crystal & symmetry & theory & K$_{0}$ [GPa] & measured \\
\hline
Ta$_{2}$NbGa & P4/mmm, #123 & DFT-r2SCAN & 187 & - \\
CrS & Cmcm, #63 & DFT-r2SCAN & 62 & - \\
WNiB$_{2}$ & C2/m, #12 & DFT-r2SCAN & 307 & - \\
AgAlSnSe$_{4}$ & Imma, #74 & DFT-r2SCAN & 64 & - \\
LaCuGa$_{2}$ & R$\bar{3}$m, #166 & DFT-PBEsol & 81 & - \\
C$_{9}$H$_{10}$HoNO$_{9}$ & P$\bar{1}$, #2 & r2SCAN+rVV10 & 22 & - \\
TlGaSSe & R3m, #160 & MACE-MPA-0+D3(BJ) (machine-learned potential) & 34 & - \\
NbRuCo & P63/mmc & DFT-HSE06 & 279 & - \\
Nb$_{3}$Mo$_{2}$Ru & Cmmm, #65 & PET-OMat-S (machine-learned potential) & 219 & - \\
Cs$_{2}$WO$_{2}$Cl$_{2}$F$_{2}$ & Imm2, #44 & DFT-r2SCAN & 15 & - \\
Mn$_{2}$ZnN & C2/m, #12 & DFT-r2SCAN & 102 & - \\
ordered MnHg$_{0.5}$Cd$_{0.5}$ & P4/mmm, #123 & DFT-r2SCAN & 81 & - \\
MgAgAu4 & C2/m & DFT-r2SCAN & 125 & - \\
LaCdPO & P4/nmm, #129 & DFT-r2SCAN & 73 & - \\
CdTe & R$\bar{3}$m, #166 & HSE06+D3 & 21 & CdTe (zincblende, F-43m): bulk modulus 42 GPa \\
PdNi$_{2}$Al & P4/mmm, #123 & DFT-PBEsol & 197 & - \\
Sr$_{4}$ZnCdPb$_{4}$O$_{2}$S$_{12}$ & P$\bar{4}$, #81 & HSE12s & 40 & - \\
Sc3IrO & Cmcm & DFT-r2SCAN & 132 & - \\
ScWRh6 & P4/mmm & DFT-r2SCAN & 251 & - \\
Na2Mg2AsSb & P4mm & optPBE-vdW & 31 & - \\
YIrAl$_{2}$ & Cmcm, #63 & DFT-r2SCAN & 101 & - \\
Ca3Pd2Pt7 & R-3m & DFT-r2SCAN & 156 & - \\
Ta$_{4}$Nb$_{2}$Mo & P$\bar{1}$, #2 & DFT-r2SCAN & 202 & - \\
Cu$_{4}$GeO$_{6}$ & C2, #5 & r2SCAN+U+rVV10 & 47 & - \\